When Li2HfN2 (P-3m1) is calculated with r²SCAN, the quadrupole coupling size (Hf) is 488 MHz, the highest NQR line (Hf) is 105 MHz, the field gradient Vzz (N) is 0.35 ×10²¹ V/m², the field gradient's asymmetry (N) is 0.00, the quadrupole coupling size (N) is 0.174 MHz and the highest NQR line (N) is 0.130 MHz.
When trigonal Na2SiH6 (0001) (P-3m1, #164) is calculated with r²SCAN, the surface energy is 0.18 J/m2.
We ran r²SCAN+rVV10 on monoclinic C10H16Br6In2P2 (Pm, #6) and found that its mean Bader charge (In) is 1.35 e, its mean Bader charge (C) is -0.42 e, its mean Bader charge (P) is 1.77 e, its mean Bader charge (H) is 0.08 e and its mean Bader charge (Br) is -0.56 e.
When Mg on Al's site in Ag2GaAlSe4 (I-4) (in the growth that favours it most) is calculated with r²SCAN+rVV10 with HSE06 band edges (remark: further charges may be stable), the formation energy with Fermi level at valence band top (charge +1) is 1.41 eV and the formation energy with Fermi level at valence band top (charge -1) is 1.25 eV.
When tetragonal BaCdCl4 (P4/nbm, #125) is calculated with r²SCAN+rVV10, the field gradient Vzz (Cl) is 9.14 ×10²¹ V/m², the field gradient's asymmetry (Cl) is 0.40, the quadrupole coupling size (Cl) is 18.1 MHz and the highest NQR line (Cl) is 9.27 MHz.
We ran r²SCAN+rVV10 with HSE06 band edges on Ge(110) (Fd-3m)/ScAlN2(010) (Pmc2_1) [wurtzite (10-10)], fit 2 and found that its valence offset (film less substrate) is 1.87 eV and its conduction offset (film less substrate) is -1.67 eV.
We ran r²SCAN on Ca2PtGeSi2 (Fmmm) and found that its colour CIELAB (L*) is 70, its colour CIELAB (a*) is -4, its colour CIELAB (b*) is -1 and its colour CIELAB (C*) is 4.
When tetragonal ordered CaPd2Sn0.5Ge0.5Si (P4mm, #99) (superlattice with a 1 + 1 repeat) is calculated with r²SCAN, the density of states within about 0.4 eV of the Fermi level is 0.477 states/eV per atom.
We ran r²SCAN on tetragonal Hf2FeNiBi2 (I-42d, #122) and found that its rms displacement at 298 K (Hf, c) is 0.067 Å, its rms displacement at 298 K (Hf, perpendicular to c) is 0.067 Å, its rms displacement at 298 K (Fe, c) is 0.065 Å, its rms displacement at 298 K (Fe, perpendicular to c) is 0.065 Å, its rms displacement at 298 K (Ni, c) is 0.071 Å and its rms displacement at 298 K (Ni, perpendicular to c) is 0.070 Å.
When tetragonal Cs2NaRuOF5 (I4mm, #107) is calculated with HSE, the calculated least direct gap is 3.36 eV.
We ran r²SCAN+rVV10 with HSE06 band edges on Sr2Ge(100) (Pnma) with a TiW(100) (Fd-3m) [bcc (100)] overlayer (remark: this method failed a lab check: a barrier's change between two metals on one substrate) and found that its electron barrier is 0.21 eV and its hole barrier is 0.57 eV.
We ran r²SCAN+rVV10 with HSE06 band edges on H at an interstitial site (H_i) in triclinic Nb2S9 (P-1, #2) (under the most favorable growth conditions for the defect) and found that its formation energy with Fermi level at valence band top (charge +1) is 0.35 eV, its formation energy with Fermi level at valence band top (charge 0) is 0.66 eV and its formation energy with Fermi level at valence band top (charge -1) is 1.36 eV.
When BaCaSnSb2 (Cmc21) is calculated with r²SCAN+rVV10, the quadrupole coupling size (Ca) is 1.45 MHz, the highest NQR line (Ca) is 0.297 MHz, the field gradient Vzz (Sn) is -7.40 ×10²¹ V/m² and the field gradient's asymmetry (Sn) is 0.20.
When κ-Zr9Mo4Co is calculated with r²SCAN, the unscreened plasma energy of free electrons is 2.01 eV, the least unscreened plasma energy over polarisations is 1.93 eV, the lowest plasmon is 18.98 eV, the plasmonic quality −ε1/ε2 at 633 nm is 0.13, the sunlight absorbed by an opaque piece is 36 % and the daylight through a 10 nm film is 17 %.
When orthorhombic Zr6TaIr5 (Cmmm, #65) is calculated with r²SCAN, the calculated band gap is 0.00 eV.
When cubic WV2 (Fd-3m, #227) is calculated with PBEsol+DMFT, the largest lasting moment of a d shell in the paramagnet is 0.085 μB, the largest instantaneous moment of a d shell is 1.840 μB and the mass enhancement of the quasiparticles is 1.160.
When tetragonal BaRhIrGa2 (P4/nmm, #129) is calculated with r²SCAN, the absorption of a small sphere in water (400 to 700 nm) is 16 μm²/μm³ and the absorption of a small sphere in water (700 to 1350 nm) is 4.9 μm²/μm³.
When monoclinic C10H14ClNO3 (P2_1, #4) is calculated with r²SCAN+rVV10, the hole mass (along b) is 3.7 m_e and the hole mass (along a) is 40 m_e.
We ran r²SCAN+rVV10 with HSE06 band edges on R-3m RbLaS2(0001) on R-3 SbI3(0001) and found that its valence offset (film less substrate) is 1.88 eV and its conduction offset (film less substrate) is 3.11 eV.
When orthorhombic CsDyZnTe3 (Cmcm, #63) is calculated with r²SCAN+rVV10 (remark: 4f levels left out), the calculated band gap is 1.69 eV. Measurements on it find a band gap of 2.12 eV (approximate value).
We ran MN12-SX on cubic KPN2 (Fd-3m, #227) (at the lattice parameters of RbPN2) and found that its calculated band gap is 3.61 eV.
We ran r²SCAN on tetragonal La2Pd2AsPO2 (P4mm, #99) (at 300 kelvin) (remark: metallic, and in good metals electrons carry most of the heat; the lattice part leaves out scattering by electrons, so may be too high) and found that its lattice thermal conductivity within one 100 nm grain (a) is 3.4 W/(m K), its lattice thermal conductivity within one 100 nm grain (b) is 3.4 W/(m K) and its lattice thermal conductivity within one 100 nm grain (c) is 0.88 W/(m K).
We ran HSE on a randomly mixed alloy of GdCr0.75V0.25O3 (Pnma, #62) and found that its calculated band gap is 3.01 eV.
We ran r²SCAN on hexagonal SrGaSn (P6_3/mmc, #194) and found that its colour CIELAB (L*) is 79, its colour CIELAB (a*) is -1, its colour CIELAB (b*) is 0.00 and its colour CIELAB (C*) is 1.
When orthorhombic Mn5GeSi2 (Amm2, #38) is calculated with r²SCAN, the field gradient Vzz (Ge) is 8.54 ×10²¹ V/m², the field gradient's asymmetry (Ge) is 0.86, the quadrupole coupling size (Ge) is 40.5 MHz and the highest NQR line (Ge) is 6.32 MHz.
When hole carriers in trigonal In2SeS2 (P-3m1, #164) is calculated with r²SCAN + spin-orbit coupling (remark: The undoped crystal's own electrons and holes change the coefficient by 10 μV/K or more up to 10¹⁸ per cm³ at 600 K and up to 10²⁰ at 900 K, and the second set's often at heavier doping and lower temperature too. Those values, of which some even have their sign reversed, hang on the gap, and on giving electrons and holes the same relaxation time. r2SCAN usually makes a gap too narrow. HSE06 gives these bands a gap of 1.02 eV), the Seebeck coefficient at 600 K (doping 1e+18 per cm³) is 421 μV/K, the Seebeck coefficient at 600 K (doping 1e+19 per cm³) is 563 μV/K, the Seebeck coefficient at 600 K (doping 1e+20 per cm³) is 371 μV/K and the Seebeck coefficient at 600 K (doping 1e+21 per cm³) is 183 μV/K.
We ran r²SCAN shifted to the HSE06 gap on orthorhombic CaWO4 (calcium wolframate) (Cmc2_1, #36) and found that its refractive index at long wavelengths is 2.16, its electronic permittivity is 4.68, its refractive index at 589 nm is 2.24, its birefringence at long wavelengths is 0.050, its birefringence at 589 nm is 0.061 and its Abbe number is 20. Measurements on CaWO4 (scheelite, I41/a) find a refractive index of 1.9368 (single crystal), an electronic permittivity of 3.65 (in the basal plane) and a size of the birefringence of 0.017 (at 589 nm).
When SrSnTeSe (Pmm2) is calculated with r²SCAN+rVV10, the nearest neighbours (Sn–Se) is 2.85 Å, the nearest neighbours (Sr–Se) is 3.16 Å and the nearest neighbours (Sn–Te) is 3.17 Å.
When orthorhombic TaW5 (Cmmm, #65) is calculated with SevenNet-l3i5 (machine-learned potential), the lowest optical phonon at the zone centre (negative if imaginary) is 108.6 cm⁻¹.
When orthorhombic ScAuZn3 (Imm2, #44) is calculated with r²SCAN, the resistivity times mean free path along worst axis is 15.2 ×10⁻¹⁶ Ω m².
We ran r²SCAN+U on rhombohedral SrBiMnFeO6 (R3, #146) and found that its Curie temperature is 144 K, its mean field temperature is 269 K, its Curie Weiss temperature is 209 K and its magnon bandwidth is 95 meV.
We ran r²SCAN on tetragonal Be2GeS4 (103) (I-4, #82) (remark: may be polar) and found that its surface energy is 0.70 J/m2.